Calculated properties

amorphous ZrO2 covered by largely disordered PbSr, with 7 interfacial O atoms per nm² | r²SCAN with HSE06 band edges (remark: a learned potential made the glass; doubtful) | Schottky barrier height for holes: 3.651 eV
Fm-3m LaMg3(100) on I41/a SrWO4(001) | r²SCAN+rVV10 (remark: this method failed a lab check: work of separation) | interface separation energy: 1.03 J/m2
In3Ta6C4 (space group No. 160) | r²SCAN | cell volume per atom: 15.3 A^3/atom
diamond(110)/LaB6 interface | r²SCAN | specific interfacial energy: 3.97 J/m2
SrZnSnP2O8 (space group No. 2), point defect F_O, 2i site at (0.17, 0.49, 0.39), under the growth conditions most favorable for the defect | r²SCAN with HSE06 band edges | formation energy with the Fermi level at midgap: 1.66 eV
C13H11CdNO7 (space group No. 2) | HSE06 | calculated direct gap E_g^dir: 3.92 eV | calculated SOC-corrected band gap: 3.92 eV
GaCdAsS (space group No. 160), point defect Li_Cd | DD-RSH-CAM (remark: further charges may be stable) | (0/1-) thermodynamic transition level above the valence band edge: 0.17 eV | (0/1-) thermodynamic transition level below the conduction band edge: 1.46 eV
Yb2Ge2O7 pyrochlore | r²SCAN | opposite-spin valence band edge below the VBM: 0.33 eV | spin splitting between the conduction band edges: 2.97 eV